CuNiRh8 in P4/mmm, at 16 GPa | r2SCAN | cell volume per atom: 12.6 Å^3/atom
Ba6Ca3Mg in P21/m | r2SCAN | cell volume per atom: 54.0 Å^3/atom